* NbPt3 (No. 221), +0.5% biaxial strain in the (001) plane: PBEsol+DMFT linear specific heat coefficient γ 17.624 mJ/(mol K²)
* IrPt2, (10-10) film, about 12 Å thick ({211} on the underlying cubic axes), with Ni for the outermost Pt: PBEsol+DMFT linear specific heat coefficient γ 14.769 mJ/(mol K²)